Calculated properties

hexagonal Mn₂Ge in P6₃/mmc, +1% (0001) biaxial strain, out-of-plane dimension fixed by WC => density of states within about 0.2 eV of the Fermi level 0.924 states/eV per atom, spin polarisation near the Fermi level -27.42 %, largest spin moment on one atom 2.685 μB
tetragonal Ag₂CuGeTe₄ in I4̄2m by HSE => density of states within about 0.2 eV of the Fermi level 0.420 states/eV per atom